GaAl2P3 (No. 9) by r²SCAN => unit cell volume 491.3 Å³, number of atoms in the cell 24
Sr2PtH4 (No. 139) by r²SCAN => unit cell volume (Z = 2) 205.7 Å³
K3NaPd2Te4 (No. 25) by r²SCAN => unit cell volume 315.4 Å³, number of atoms in the cell 10
BeSiSb2 (No. 39) by SevenNet-l3i5 (machine-learned potential) => unit cell volume 789.5 Å³, number of atoms in the cell 32
Ba4SnTeS4 (No. 31) by r²SCAN => unit cell volume 662.4 Å³, number of formula units Z 2, volume per atom 33.12 Å³
CaOsO3 (No. 140) by SevenNet-l3i5 (machine-learned potential) => unit cell volume 238.3 Å³, number of atoms in the cell 20
Li3SbNi2O6 (No. 12) by GGA-PBEsol => unit cell volume (Z = 2) 222.1 Å³
Hf5Si (R32) by GGA-PBEsol => unit cell volume (hexagonal axes, 18 atoms) 360.6 Å³, volume per atom 20.03 Å³
Y2Mg3Co2 (No. 65) by r²SCAN => unit cell volume 311.4 Å³, number of atoms in the cell 14, volume per atom 22.24 Å³
Li3PSSe3 (No. 8) by r²SCAN => unit cell volume (Z = 2) 353.7 Å³
L10 PdAu by GGA-PBEsol => unit cell volume (Z = 1) 31.43 Å³
Cd8S5Se2Te (No. 156) by HSE06 => unit cell volume 440.1 Å³, number of atoms in the cell 16, volume per atom 27.51 Å³
Au2HgSiSTeSe2 (Cm) by optPBE-vdW (remark: doubtful: it relaxed to a cell whose proportions differ from the given one's by over 8%) => unit cell volume (Z = 2) 436.9 Å³
Hg2GeSiP4 (No. 121) by r2SCAN+rVV10 => unit cell volume 345.4 Å³, number of formula units Z 2, volume per atom 21.59 Å³
LuAuSi (F-43m) by r²SCAN => unit cell volume 253.0 Å³, number of formula units Z 4
Mo2Ga2C (No. 194) by r2SCAN+rVV10+SOC => unit cell volume (Z = 2) 142.7 Å³
Au2HgGeTe4 (I-42m) by r²SCAN => unit cell volume (Z = 2) 506.9 Å³
La2PtGe (Amm2) by HISS => unit cell volume (8 atoms) 212.4 Å³, volume per atom 26.55 Å³
Ba2TiSnO6 (Fm-3m) by PET-OMAD-S+D3(BJ) (machine-learned potential) => unit cell volume (Z = 4) 520.8 Å³
WMoCo3Al3 (No. 25) by HSE06 => unit cell volume 108.8 Å³, number of atoms in the cell 8
Th3P4-type Nd3Te4 by r2SCAN+rVV10 => unit cell volume 857.6 Å³, number of atoms in the cell 28
Nd2CoO4 (No. 139) by MACE-MPA-0 (machine-learned potential) => unit cell volume 184.8 Å³, number of atoms in the cell 14
ZrNbVN3 (No. 182) by MS-B86bl => unit cell volume (Z = 2) 130.3 Å³, volume per atom 10.86 Å³
Ge3HfO8 (C2/m) by MACE-MPA-0+D3(BJ) (machine-learned potential) => unit cell volume (Z = 2) 245.3 Å³
YCu2Sn2 (No. 12) by r²SCAN => unit cell volume (10 atoms) 202.9 Å³
SnSi3Ge4 (P-43m) by PET-OMAD-S (machine-learned potential) => unit cell volume (8 atoms) 182.9 Å³
AgLi2IrH6 (P-3m1) by AM05 => unit cell volume 105.2 Å³, number of formula units Z 1
Cs4PdPb4Te (No. 12) by r2SCAN+rVV10 => unit cell volume (40 atoms) 1681 Å³
HfTaNbC3 (No. 44) by r2SCAN+D3(BJ) => unit cell volume (12 atoms) 137.4 Å³, volume per atom 11.45 Å³
In3Al2P5 (Cm) by SevenNet-l3i5 (machine-learned potential) => unit cell volume (20 atoms) 481.4 Å³
Fe5Co2Ni (No. 139) by GGA-PBEsol => unit cell volume (16 atoms) 176.4 Å³, volume per atom 11.02 Å³
Li5H4F (No. 166) by PET-MAD-S 1.6 (machine-learned potential) => unit cell volume (hexagonal axes, 30 atoms) 240.9 Å³